First-principles data

hexagonal titanium (No. 191)
functional: r2SCAN
unit cell volume (3 atoms): 51.09 Å³

hexagonal HfMoN2 (No. 174)
functional: r2SCAN
unit cell volume: 138.3 Å³
number of atoms in the cell: 12

NiZn2Al (P63/mmc)
functional: PET-OMat-S (machine-learned potential)
unit cell volume (8 atoms): 112.3 Å³

cubic MnFe2In (No. 225)
functional: LDA
unit cell volume (16 atoms): 195.5 Å³
volume per atom: 12.22 Å³

tetragonal YGa3Ge (No. 139)
functional: r2SCAN
unit cell volume: 392.4 Å³
number of atoms in the cell: 20
volume per atom: 19.62 Å³

B2 europium monosulfide
functional: r2SCAN
unit cell volume (2 atoms): 45.92 Å³

Ge2SbGaSe5 (P3m1)
functional: rev-vdW-DF2
unit cell volume (9 atoms): 211.9 Å³
volume per atom: 23.55 Å³

monoclinic Rh8Pt2Sn (No. 12)
functional: r2SCAN
unit cell volume (Z = 2): 318.8 Å³

orthorhombic V4SiC2 (No. 63)
functional: r2SCAN
unit cell volume: 303.8 Å³
number of formula units Z: 4

tetragonal TaNi6Si (No. 123)
functional: r2SCAN
unit cell volume: 89.97 Å³
number of formula units Z: 1
volume per atom: 11.25 Å³

Ga3Al2AsSb4 (Imm2)
functional: HSE06
unit cell volume (20 atoms): 556.0 Å³
volume per atom: 27.80 Å³

tetragonal CuBiS2 (No. 122)
functional: BEEF-vdW
unit cell volume (16 atoms): 406.4 Å³

tetragonal Ga2GeTe (No. 122)
functional: r2SCAN+rVV10
unit cell volume (16 atoms): 418.2 Å³

monoclinic Zn2MoO4(TeO3) (No. 4)
functional: LDA
unit cell volume: 291.5 Å³
number of formula units Z: 2

cubic ScHfNi2 (No. 225)
functional: r2SCAN
unit cell volume: 250.7 Å³
number of formula units Z: 4

RuCu2Al4 (Cmmm)
functional: LDA
unit cell volume (Z = 2): 194.9 Å³

hexagonal Li6LaAs3 (No. 186)
functional: r2SCAN
unit cell volume: 740.4 Å³
number of formula units Z: 4

monoclinic VSCl (No. 12)
functional: r2SCAN+D4
unit cell volume: 243.0 Å³
number of atoms in the cell: 12

triclinic V2OF5 (No. 1)
functional: r2SCAN
unit cell volume (8 atoms): 100.2 Å³

HoIr2Si (I41/amd)
functional: PBE
unit cell volume: 574.4 Å³
number of atoms in the cell: 32

orthorhombic Ag2TiSe3 (No. 42)
functional: HSE06+D3
unit cell volume: 632.4 Å³
number of formula units Z: 4

RbPbAs (P63mc)
functional: PET-MAD-S 1.6+D3(BJ) (machine-learned potential)
unit cell volume: 206.7 Å³
number of atoms in the cell: 6

tetragonal ordered Mg0.5Hg0.5PbAs2 (No. 82)
functional: WC
unit cell volume (16 atoms): 481.2 Å³

tetragonal Ni2HfS4 (No. 88)
functional: r2SCAN
unit cell volume: 454.2 Å³
number of formula units Z: 4
volume per atom: 16.22 Å³